{"formula": "chromium boride (CrB)", "sg": "Pnma, no. 62", "xc": "r²SCAN", "net moment per formula unit [μB]": 0.00}
{"formula": "KNaLa₂Ag(BO₃)₃", "sg": "Ima2, no. 46", "xc": "r²SCAN", "net magnetic moment [μB per formula unit]": 0.00}
{"formula": "Rb4Mg3NiF12", "sg": "Cmmm", "xc": "PBE+U", "remark": "another spin order may be lower", "magnetic moment [μB/formula unit]": 2.0}
{"formula": "CaCoAsH", "sg": "P4/nmm, no. 129", "xc": "r²SCAN", "magnetic moment [μB per formula unit]": 0.00}
{"formula": "KNa₄(CN₂)₂(N₃)", "sg": "C2/m, no. 12", "xc": "r²SCAN", "total spin moment [μB/formula unit]": 0.00}
{"formula": "Mn-Ga-Al-In compound Mn₂Ga₂AlIn", "sg": "Amm2, no. 38", "xc": "GGA-PBEsol", "remark": "another spin order may be lower", "magnetic moment [μB per formula unit]": 2.76}
{"formula": "C₄H₂₀MnN₂O₁₀S₂", "sg": "P1̄, no. 2", "xc": "r²SCAN+U+rVV10", "magnetic moment per formula unit [μB]": 0.00}
{"formula": "Mg₃PN", "sg": "R3̄, no. 148", "xc": "HSE06+D3", "magnetic moment [μB per formula unit]": 0.00}
{"formula": "YbMgCu4", "sg": "F-43m", "xc": "r²SCAN", "net magnetic moment [μB per formula unit]": 0.00}
{"formula": "cobalt gold indium phosphide (CoAu₂InP₇)", "sg": "P2₁/m, no. 11", "xc": "GGA-PBE", "magnetic moment [μB per formula unit]": 0.00}
{"formula": "Sr-Pd-Zn compound SrPd₂Zn₃", "sg": "Cmcm, no. 63", "xc": "r²SCAN", "net moment [μB/formula unit]": 0.00}
{"formula": "Nb₂₀Ge₁₄C", "sg": "P3̄1m, no. 162", "xc": "r²SCAN", "total magnetic moment [μB/formula unit]": 0.00}
{"formula": "half-Heusler ScRhTe", "xc": "r²SCAN+rVV10", "total spin moment [μB/formula unit]": 0.00}
{"formula": "barium ytterbium oxide (BaYb₄O₅)", "sg": "I4/m, no. 87", "xc": "r²SCAN", "total spin moment [μB/formula unit]": 0.00}
{"formula": "cesium gallium chloride (CsGaCl₄)", "sg": "P2₁/m, no. 11", "xc": "optB86b-vdW", "net magnetic moment per f.u. [μ_B]": 0.00}
{"formula": "barium scandium indium nitride (Ba₃ScInN₄)", "sg": "Pnna, no. 52", "xc": "r²SCAN+rVV10", "total magnetic moment [μB per formula unit]": 0.00}
{"formula": "Ba-Ca-U-Pt compound Ba₃CaU₄Pt₈", "sg": "Cmm2, no. 35", "xc": "r²SCAN", "total spin moment [μB/formula unit]": 0.00}
{"formula": "barium magnesium fluoride (BaMg₂F₆)", "sg": "P3̄1m, no. 162", "xc": "HSE", "magnetic moment [μB per formula unit]": 0.00}
{"formula": "Mn-Fe-Pt-Ni compound MnFePtNi₃", "sg": "P4mm, no. 99", "xc": "GGA-PBEsol", "remark": "another spin order may be lower", "magnetic moment [μB per formula unit]": 8.05}
{"formula": "sodium gadolinium oxide (Na₅GdO₄)", "sg": "Pmmn, no. 59", "xc": "r²SCAN", "remark": "the magnetic order is undecided", "net moment [μB/formula unit]": 7.0}
{"formula": "titanium vanadium antimonide (TiVSb)", "sg": "P3̄m1, no. 164", "xc": "GGA-PBE", "magnetic moment [μB per formula unit]": 0.00}
{"formula": "Rb₂NaZn₂H₅C₄O₁₄", "sg": "P2₁/c, no. 14", "xc": "r²SCAN", "net magnetic moment [μB per formula unit]": 0.00}
{"formula": "NaHSO₄·H₂O", "sg": "Cc, no. 9", "xc": "r²SCAN", "magnetic moment [μB/formula unit]": 0.00}
{"formula": "KNO₃", "sg": "P4bm, no. 100", "xc": "GGA-PBE", "net moment per formula unit [μB]": 0.00}